Calculations on Au3BiN20O56 (110) [P-1] with r2SCAN+rVV10 (remark: perhaps lowered by a distortion) yield a surface energy of 0.23 J/m2.
With DFT (r2SCAN), we obtain for Mg2O5W (010) [Cmcm] (2 O termination above 2 Mg) a surface energy of 0.75 J/m2.
With hybrid DFT (HSE06), we obtain for Hf5PtZn4 (101) [P4/mmm] (film 12.9 angstroms in thickness) (remark: doubtful: it includes the strain energy of another functional's geometry) a surface energy of 1.84 J/m2.
With DFT (r2SCAN), we obtain for O4Sn2Ti (100) [P4_2/mbc] a surface energy of 0.29 J/m2.
With r2SCAN+rVV10, we obtain for Ga2SiTe (001) [P-4m2] a surface energy of 0.79 J/m2.
Calculations on the (10-1) surface of ScRhO3 [P21/c] (ending in half a plane of O over Sc) with DFT (r2SCAN) yield a surface energy of 2.07 J/m2.
Calculations on TeZn (100) [P4_2/mnm] (film 14.8 angstroms in thickness) with DFT (r2SCAN) yield a surface energy of 0.19 J/m2. Experiment gives TeZn (F-43m) a surface energy of 0.56 J/m² ((110) face, fracture energy, fracture experiments).
With DFT (r2SCAN), we obtain for the (110) surface of Rb2AcOsO6 [Fm-3m] (6.1 Å film) a surface energy of 0.78 J/m2.
Calculations on the (101) surface of BiPO4 [Pnma] with DFT (r2SCAN) yield a surface energy of 0.48 J/m2.
With DFT (r2SCAN), we obtain for Co9Ge4H2 (010) [Fmm2] a surface energy of 1.03 J/m2.
With DFT (r2SCAN), we obtain for N5Ti6 (131) [C2/m] a surface energy of 1.64 J/m2.
With r2SCAN+rVV10, we obtain for HgIn4P4S (11-20) [R3m] (HgIn4P4S termination above HgIn4P4S) a surface energy of 0.74 J/m2.
Calculations on the (103) surface of MgZnBr4 [I41cd] with DFT (r2SCAN) yield a surface energy of 0.25 J/m2.
Calculations on CoPW (112) [Pnma] (spin-unpolarized) with DFT (r2SCAN) yield a surface energy of 1.96 J/m2.
Calculations on Be3CoNi2 (01-11) [P-3m1] (spin-unpolarized) with DFT (r2SCAN) yield a surface energy of 3.00 J/m2.
Calculations on La2Mo2O7 (010) [Pnnm] (O termination above La, O and MoO) with DFT (r2SCAN) yield a surface energy of 0.98 J/m2.
With r2SCAN+rVV10, we obtain for AsCd2Sb3Sn2 (110) [C2] a surface energy of 0.61 J/m2.
With DFT-PBEsol, we obtain for Pd8Pt (001) [I4/mmm] (film 5.8 angstroms in thickness) a surface energy of 1.96 J/m2.
Calculations on HgPSb (01-13) [P3m1] with r2SCAN+rVV10 (remark: perhaps lowered by a distortion) yield a surface energy of 0.40 J/m2.
With DFT (r2SCAN), we obtain for Pd13S2 (010) [P-1] a surface energy of 1.21 J/m2.
With DFT (r2SCAN), we obtain for Cu7Nb6 (10-11) [R-3m] (film 4.2 angstroms in thickness) a surface energy of 2.21 J/m2.
With r2SCAN+rVV10, we obtain for AgBiHgSnSr2 (0001) [P3m1] a surface energy of 0.92 J/m2.
Calculations on the (2-1-12) surface of CsBiMnCl6 [P312] with r2SCAN+U+rVV10 (remark: perhaps lowered by a distortion) yield a surface energy of 0.21 J/m2.
With DFT (r2SCAN), we obtain for the (013) surface of Lu2UO6 [P2/c] a surface energy of 0.94 J/m2.